DFT (r2SCAN) gives monoclinic intermetallic NbW6Mo3 (P2_1/m) an energy above the convex hull of 19 meV per atom, a cohesive energy (E_coh) of 7.14 eV per atom, a Fermi-level density of states of 0.40 per eV per atom, a bare Sommerfeld coefficient of 9.4 mJ/(mol K²), a theoretical density of 15.4 g/cm^3 and an energy of formation including the spin-orbit interaction of -0.017 eV per atom.

DFT (r2SCAN) predicts that CaAuCdIn (Cmc21) has an energy above the convex hull of 0.0 meV per atom, a cohesive energy (E_coh) of 2.83 eV per atom, a Fermi-level density of states of 0.39 per eV per atom, a bare Sommerfeld coefficient of 3.64 mJ/(mol K²), a theoretical density of 8.24 g/cm^3 and an energy of formation including the spin-orbit interaction of -0.604 eV per atom.